| Formula | Symmetry | Method | Result |
|---|---|---|---|
| Tl2GeTe5 | P4/mbm | r2SCAN+rVV10 | elastic constant (C11) 37.6 GPa; elastic constant (C12) 20.2 GPa; elastic constant (C13) 15.3 GPa; elastic constant (C33) 65.6 GPa; elastic constant (C44) 10.2 GPa; elastic constant (C66) 15.7 GPa |
| LaIr2GaSi | P4/nmm | r2SCAN | elastic constant (C11) 210 GPa; elastic constant (C12) 161 GPa; elastic constant (C13) 125 GPa; elastic constant (C33) 227 GPa; elastic constant (C44) 66.5 GPa; elastic constant (C66) 61.3 GPa |
| NbNi3Pd2 | Cmmm | r2SCAN | elastic constant (C44) 105 GPa; elastic constant (C55) 122 GPa; elastic constant (C66) 93.2 GPa |
| HgZn3O4 | Pmn21 | r2SCAN | elastic constant (C11) 173 GPa; elastic constant (C12) 117 GPa; elastic constant (C13) 107 GPa; elastic constant (C22) 172 GPa; elastic constant (C23) 107 GPa; elastic constant (C33) 196 GPa |
| Sr2YCu2GaO7 | Ima2 | r2SCAN | elastic constant (C11) 186 GPa; elastic constant (C12) 74.6 GPa; elastic constant (C13) 69.0 GPa; elastic constant (C22) 239 GPa; elastic constant (C23) 86.9 GPa; elastic constant (C33) 265 GPa |
| V4WPt5 | P4/mmm | r2SCAN | elastic constant (C11) 495 GPa; elastic constant (C12) 15.8 GPa; elastic constant (C13) 141 GPa; elastic constant (C33) 411 GPa; elastic constant (C44) 159 GPa; elastic constant (C66) 62.9 GPa |
| ZrNiAl-type TbPdAl | - | r2SCAN | elastic constant (C11) 136 GPa; elastic constant (C12) 69.7 GPa; elastic constant (C13) 91.7 GPa; elastic constant (C33) 141 GPa; elastic constant (C44) 50.1 GPa |
| GaPO4 | C2221 | r2SCAN | elastic constant (C11) 38.6 GPa; elastic constant (C12) 14.9 GPa; elastic constant (C13) 5.9 GPa; elastic constant (C22) 40.2 GPa; elastic constant (C23) 6.4 GPa; elastic constant (C33) 38.8 GPa |